TaCo7P2 (I4/mmm) was studied in r2SCAN, where its net magnetization equals 0.00 μ_B/atom.